Computed values

HSE06 gives barium zinc fluoride [I41/a] a cell volume of 406.1 Å³ and a number of formula units Z of 4.
r2SCAN predicts that NiAs-type VP [P63/mmc] has a conventional cell volume of 55.96 Å³ and a number of atoms in the cell of 4.
LAK predicts that MgMnNi2N [P4/mmm] (remark: doubtful) has a volume of the unit cell (Z = 1) of 60.73 Å³.
MACE-MPA-0 (machine-learned potential) gives ZrCo3Ni3Si6 [Cmm2] a volume of the unit cell of 314.6 Å³ and a number of formula units Z of 2.